Compound  Symmetry  Case  Functional  Remark  Result  lab value
Y$_{3}$InO  #40  -  r2SCAN+rVV10  -  interband part of Im ε(ω) at a photon energy of 0.5 eV 53; interband part of Im ε(ω) at a photon energy of 0.75 eV 38; interband part of Im ε(ω) at a photon energy of 1 eV 24; interband part of Im ε(ω) at a photon energy of 1.25 eV 26; interband part of Im ε(ω) at a photon energy of 1.5 eV 21; interband part of Im ε(ω) at a photon energy of 2 eV 14  -
C12H10Br2  C2/c  -  r2SCAN+rVV10  -  energy above the convex hull 121 meV atom⁻¹; cohesive energy E$_{c}$ 4.98 eV atom⁻¹; density 2.09 g/cm3  -
InBi on 3C-SiC(001)  -  -  DFT (r2SCAN)  -  interface energy 1.51 J/m^2  -
Nb$_{4}$NiSi  #97  -  DFT (r2SCAN)  -  average atomic basin volume of niobium from Bader analysis 16.1 Å3; average atomic basin volume of nickel from Bader analysis 14.7 Å3; average atomic basin volume of silicon from Bader analysis 16.6 Å3  -
TeO2 on MoS2  -  -  r2SCAN+rVV10 with HSE06 band edges  -  band offset CBM(TeO$_{2}$) − CBM(MoS$_{2}$) 1.19 eV  -
CaIr$_{2}$Ga$_{2}$  #139  -  DFT (r2SCAN)  -  unscreened Drude plasma frequency ħω_p 3.12 eV; lowest principal unscreened plasma frequency 2.41 eV; lowest volume plasmon energy E$_{p}$ 13.70 eV; plasmonic quality factor −ε$_{1}$/ε$_{2}$ at 633 nm 0.07; solar energy absorption of an opaque layer 45 %; fraction of daylight transmitted by a 10-nm-thick film 28 %  -
Na$_{3}$Tl$_{3}$CoO$_{8}$  #166  -  DFT (r2SCAN)  -  average atomic basin volume of sodium from Bader analysis 8.2 Å3; average atomic basin volume of thallium from Bader analysis 16.7 Å3; average atomic basin volume of cobalt from Bader analysis 6.9 Å3; average atomic basin volume of oxygen from Bader analysis 14.5 Å3  -
Nb$_{6}$Co$_{7}$ mu phase  -  at 10 GPa  PET-OMat-S (machine-learned potential)  -  average volume per atom 13 Å³/atom  -
CoAu$_{5}$  #123  (001)-plane biaxial strain: +0.75%  DFT-PBEsol  -  lattice strain perpendicular to the (001) planes -1.204 %  -
B3 CaTe  -  (3 3 1) surface  r2SCAN+rVV10  may be polar  γ$_{surf}$ 0.6 J/m^2  -
winstanleyite (TiTe$_{3}$O$_{8}$)  -  -  hybrid DFT (HSE06)  -  calculated smallest direct gap 4.19 eV; calculated E$_{g}$ (with SOC) 4.12 eV; density 5.39 g/cm3; energy above the convex hull of competing phases -6 meV atom⁻¹  density = 5.632 g/cm³ (winstanleyite, calculated from cell, X-ray)
Cr2TaNbC4  Imma  Imma order with 62% unlike pairs  DFT (r2SCAN)  not the ground state  formation enthalpy -0.3 eV atom⁻¹  -
fluorite-type PtIn$_{2}$(110)/cubic Nb$_{3}$Pt(110) interface  -  -  r2SCAN+rVV10  -  work of interfacial separation 3.27 J/m^2; smallest cross-interface atomic separation 2.67 Å; V$_{CPD}$ 0.366 eV  -
Cd5S2Se2Te  I-4m2  -  DFT-PBEsol  -  average volume per atom 28 Å³/atom  -
BaSrTl$_{4}$O$_{4}$  #10  -  vdW-DF3-opt1  -  average volume per atom 21 Å³/atom  -
SrCa$_{3}$Pu$_{2}$N$_{6}$  #12  -  DFT (r2SCAN)  -  average atomic basin volume of strontium from Bader analysis 16.4 Å3; average atomic basin volume of calcium from Bader analysis 12.8 Å3; average atomic basin volume of plutonium from Bader analysis 16.3 Å3; average atomic basin volume of nitrogen from Bader analysis 16.4 Å3  -
Ba$_{5}$P$_{2}$O$_{2}$  #69  -  r2SCAN+rVV10  -  vibrational contribution to the free energy at 50 K 25 meV atom⁻¹; vibrational contribution to the free energy at 100 K 18 meV atom⁻¹; vibrational contribution to the free energy at 200 K -8 meV atom⁻¹; vibrational contribution to the free energy at 298 K -45 meV atom⁻¹; vibrational contribution to the free energy at 600 K -202 meV atom⁻¹; vibrational contribution to the free energy at 1000 K -470 meV atom⁻¹  -
C$_{9}$H$_{6}$FNO$_{3}$S  #2  -  hybrid DFT (HSE06)  -  calculated smallest direct gap 4.00 eV; calculated E$_{g}$ (with SOC) 4.00 eV  -
Ti$_{2}$FeAl$_{2}$  #141  -  DFT (r2SCAN)  -  formation enthalpy -0.3 eV atom⁻¹  -
monoclinic Ga$_{2}$O$_{3}$  -  carbon–silicon defect pair (C$_\text{O}$–Si$_\text{Ga}$)  hybrid DFT (HSE06)  C_O–Si_Ga(+5) may not be converged  metastable (5+/4+) charge transition level above the VBM 2.71 eV; metastable (5+/4+) charge transition level below the CBM 1.47 eV  -
Pna21 CdP2(100) on Pnma GdGaO3(100)  -  -  r2SCAN+rVV10 with HSE06 band edges  4f levels left out  band offset VBM(CdP$_{2}$) − VBM(GdGaO$_{3}$) 3.12 eV; band offset CBM(CdP$_{2}$) − CBM(GdGaO$_{3}$) -0.585 eV  -
CdMgSeTe  #31  -  DFT (LDA)  -  directionally averaged hole effective mass (harmonic mean) 0.493 m_e  -
NiLi$_{3}$  #123  -  DFT-PBEsol  -  orientation-averaged ρλ product 9.258 10⁻¹⁶ Ω m²; basal-plane ρλ 7.384 10⁻¹⁶ Ω m²; ρλ along the c-axis 18.80 10⁻¹⁶ Ω m²; ν$_{VRH}$ 0.331; aggregate compressional wave velocity V$_{P}$ 4.465 km/s; transverse elastic wave velocity in the polycrystal 2.245 km/s  -
Mg$_{5}$VO$_{6}$  #12  -  hybrid DFT (HSE06)  -  highest V on-site moment magnitude within atom-centered spheres 2.23 Bohr magnetons  -
Cd$_{6}$HgS$_{6}$Se  #160  -  DFT (r2SCAN)  -  lowest optical phonon frequency at Γ (imaginary shown as negative) 17.98 cm-1  -
Sr$_{2}$ErMoO$_{6}$  #14  -  r2SCAN+U  4f moments left out  volume dependence of the magnetic moment, ∂ln m/∂ln V 0.64; bulk modulus under hydrostatic loading 150 GPa  -
Pt2Se3  R-3m  -  r2SCAN+rVV10  -  elongation of the Wulff shape 1; flatness of the crystal's equilibrium form 4.49; surface area fraction of the dominant form on the equilibrium crystal shape 67 %; weighted surface energy γ̄ (Wulff shape) 0.49 J/m^2; formation energy of a 5 nm nanoparticle -0.289 eV atom⁻¹; Wadell sphericity of the Wulff polyhedron 0.65  -
Tb$_{5}$O$_{4}$(SeO$_{3}$)$_{2}$Cl$_{3}$  #12  -  DFT (r2SCAN)  -  ε$_{inf}$ 3.65; lattice contribution to the static dielectric constant 12.7; n 1.91; n$_{max}$ − n$_{min}$ 0.122; below-bandgap Fresnel reflectance 0.098; α$_{e}$ 36.5 Å³ per formula unit  -
Ba3Te2Se  Immm  -  r2SCAN+rVV10 shifted to the HSE06 gap  -  calculated E$_{onset}$ − E$_{g}$ 0.36 eV; photon energy at which the direct absorption coefficient reaches 10 μm⁻¹ 2.95 eV; direct contribution to the absorption coefficient at 589 nm 0.00 per μm; maximum theoretical PV efficiency for a 0.5-micrometer-thick absorber (direct absorption only) 7.4 %  -
YBiO$_{2}$I$_{2}$  #99  2D form, 3-layer-thick film  HSE06+D3  -  cleavage energy 0.2 J/m^2  -
beta-GaS  #194  substitutional carbon impurity at the gallium site (C$_\text{Ga}$), 25% C doping  HSE06+D3(BJ)  -  calculated largest energy gap near the Fermi level 0.311 eV; calculated highest occupied to lowest unoccupied eigenvalue gap 0.000 eV  undoped GaS (P63/mmc): band gap = 2.4 eV (approximate)
chalcopyrite MgSiP2  I-42d  C on P's site, in the growth that favours it most  r2SCAN with HSE06 band edges  further charges may be stable  ΔE$_{f}$(q = +1) with the Fermi energy at the VBM 3.31 eV; ΔE$_{f}$(q = 0) with the Fermi energy at the VBM 2.88 eV; ΔE$_{f}$(q = -1) with the Fermi energy at the VBM 3.22 eV  -